Ge2SeS (P2_1/m) by optB86b-vdW → interlayer sliding barrier 5.20 meV/Å^2
CaI2·4H2O (P2_1/c) by r2SCAN+rVV10 → mean Bader effective charge QB of Ca 1.64 e, mean Bader effective charge QB of O -1.25 e, mean Bader effective charge QB of H 0.60 e, mean Bader effective charge QB of I -0.70 e
Sr2Cu2S3 (C2/m) by HSE06 with spin–orbit coupling → intrinsic conductivity per unit relaxation time (σ/τ) along the best-conducting principal axis at T = 900 K 0.00011 ×10¹⁸ per Ω m s, undoped conductivity-to-relaxation-time ratio in the second most conductive principal direction at 900 K 0.00011 ×10¹⁸ per Ω m s, smallest eigenvalue of the σ/τ tensor at zero doping and 900 K 5.5e-05 ×10¹⁸ per Ω m s
Sc6Sn2C(100) (Fm-3m), top layer Sc4C, then Sc2Sn2 and, on the other side, top layer Sc2Sn2, then Sc4C by r2SCAN meta-GGA → average surface energy 1.21 J/m2, average isotropic surface stress (positive = tensile) 1.8 N/m
ScSbS (P4/nmm) by HSE06 hybrid DFT (remark: doubtful) → calculated lowest direct band-gap energy E_dir 0.532 eV
La2Cu3Ga (Pmm2) by r2SCAN meta-GGA → principal EFG component Vzz at the Ga site 9.56 ×10²¹ V/m², EFG asymmetry parameter η at the Ga site 0.30, Ga quadrupolar coupling constant CQ (absolute value) 39.5 MHz, highest ν_NQR(Ga) 20.1 MHz
BaGa3 (P6_3/mmc) by r2SCAN meta-GGA → reflectance at 450 nm 56 %, reflectance at 550 nm 56 %, reflectance at 633 nm 54 %, reflectance at 650 nm 55 %
V2FeGa (Ama2) by r2SCAN meta-GGA → net magnetic moment μ 0.21 μB/atom
YBiO2S (P2_1/m) by r2SCAN meta-GGA → mean Bader effective charge QB of Y 2.18 e, mean Bader effective charge QB of Bi 1.83 e, mean Bader effective charge QB of O -1.33 e, mean Bader effective charge QB of S -1.35 e
Cs4ZnGe2O7 (P-1) by HSE06 hybrid DFT → calculated direct band gap 4.17 eV, calculated band gap with SOC 4.02 eV
BaW16O42(P2O7)2 (C2/m) by r2SCAN+U → ε2^inter(0.5 eV) 6.8, ε2^inter(0.75 eV) 8.3, ε2^inter(1 eV) 10, ε2^inter(1.25 eV) 8.4, ε2^inter(1.5 eV) 1.5, ε2^inter(2 eV) 0.15
Fe3Al2Si3 (P-1), H in an interstitial position by r2SCAN with HSE06 band edges (remark: further charges may be stable) → trap level Et − Ev (0/+1) 0.45 eV, trap depth Ec − Et (0/+1) 0.55 eV
BaNi3O4 (Cmmm) by MACE-MPA-0 (machine-learned potential) (remark: doubtful: it relaxed to a cell whose proportions differ from the given one's by over 8%) → lowest optical phonon frequency at Γ (imaginary shown as negative) 79.20 cm-1
CeNF (P4/nmm), at 300 K by r2SCAN meta-GGA → 3rd-order/2nd-order force ratio in percent for thermal displacements with classical statistics 12, four-phonon scattering as a percentage of all scattering of heat-carrying phonons 7, percentage of lattice thermal conductivity from wave-like tunnelling 3
Fe21O23 (P1) by r2SCAN+U → electron effective mass for density of states calculations 19 m₀, Nc at room temperature 2e+21 cm^-3, separation between the lowest conduction band and the next one of the same spin 0.03 eV, valence band DOS mass 17 m₀, effective density of states in the valence band at room temperature 1.7e+21 cm^-3, valence-band separation Ev1 − Ev2 within the VBM spin channel 0.02 eV
Na2AuTeI6 (P1) by r2SCAN+rVV10 → hole effective mass at 25° from the normal to the ac plane 0.29 m₀, hole effective mass at 17° from [1−1−1] 0.73 m₀, hole eff. mass (21° from a) 1.4 m₀
α-LaB3O6, Cl dopant on an O site, Wyck. 8f, x/a = 0.2, y/b = 0.42, z/c = 0.5 by r2SCAN with HSE06 band edges → trap level Et − Ev (−1/+1) 4.90 eV, trap depth Ec − Et (−1/+1) 2.49 eV
delafossite CuGaO2 (R-3m), interstitial O by HSE06 hybrid DFT → trap level Et − Ev (0/+1) 0.76 eV, trap depth Ec − Et (0/+1) 1.69 eV, trap level Et − Ev (−1/0) 1.73 eV, trap depth Ec − Et (−1/0) 0.72 eV, trap level Et − Ev (−2/−1) 2.34 eV, trap depth Ec − Et (−2/−1) 0.11 eV
YFeTeO6 (P-31c) by r2SCAN+U → formation enthalpy -2.20 eV per atom
Sr2Zn4InGe3 (P-4m2) by r2SCAN meta-GGA → Sr-4d N(EF) per eV per Sr atom 0.20, Zn-3d N(EF) per eV per Zn atom 0.010, In-5s N(EF) per eV per In atom 0.079, In-5p N(EF) per eV per In atom 0.29, Ge-4s N(EF) per eV per Ge atom 0.027, Ge-4p N(EF) per eV per Ge atom 0.28
LiCaCu2Cl6 (P-1) by r2SCAN+U → mean Bader effective charge QB of Li 0.92 e, mean Bader effective charge QB of Ca 1.60 e, mean Bader effective charge QB of Cu 0.85 e, mean Bader effective charge QB of Cl -0.70 e
Li2SiO3 (Cmc2_1), using the r²SCAN-relaxed structure by RPA → E_coh 5.24 eV per atom
CaSn2O2(PO4)2 (Fddd) by r2SCAN meta-GGA → CBM effective mass 0.45 m₀
Cs3TlCu2Br8 (P-3m1) by HSE06 hybrid DFT → calculated band gap Eg 0.45 eV
B3NP2 (Imm2), [001] axis strained uniaxially by +2.4% by DFT (PBEsol) (remark: without LO-TO splitting) → highest-frequency Γ mode without LO–TO splitting 955 cm-1
EuGa2Br8 (C2/m) by r2SCAN+rVV10 → net magnetic moment μ 0.64 μB/atom
Na2Rh2TiO6 (C2/m) by r2SCAN meta-GGA → calculated direct band gap 1.81 eV
cubic Ar(110)/orthorhombic MgTe2O5(001) interface by r2SCAN+rVV10 → work of separation 0.137 J/m2, shortest interatomic distance across the interface 3.36 Å, interface dipole barrier -0.0246 eV
K2BeSnSe4 (I-4) by r2SCAN+rVV10 → cell volume per atom 27.8 A^3/atom
Fe3Cr2Sn(PO4)6 (P1), 119Sn Mössbauer spectrum by r2SCAN meta-GGA → Sn isomer shift δ (vs. CaSnO3 or SnO2) -0.23 mm/s, ΔEQ(Sn) -0.33 mm/s, principal EFG component Vzz at the Sn site 3.85 ×10²¹ V/m², EFG asymmetry parameter η at the Sn site 0.48
Na2UI6 (R-3) by r2SCAN+rVV10 → exfoliation energy per unit area 10.7 meV/Å^2, energy of exfoliation 61 meV atom⁻¹, monolayer ionization potential 6.23 eV, electron affinity EEA of the free-standing monolayer 5.20 eV
Bi5Ti2O12 (C2/m) by r2SCAN meta-GGA → first-neighbor distance r(Ti–O) 1.93 Å, first-neighbor distance r(Bi–O) 2.25 Å